{"formula": "Mn3Cr3Sb2O16", "sg": "Cm", "xc": "r2SCAN+U shifted to the HSE06 gap", "real part of the refractive index for E ∥ b at 589 nm": 2.25, "refractive index at 589 nm at 14° to the c axis": 2.38, "n(589 nm) at 15° from the a axis": 2.69}
{"formula": "Ho(SeO3)F", "sg": "P2_1/c", "xc": "r2SCAN shifted to the HSE06 gap", "refractive index at 589 nm at 22° to the c axis": 1.79, "real part of the refractive index for E ∥ b at 589 nm": 1.88, "n(589 nm) at 13° from the a axis": 1.96}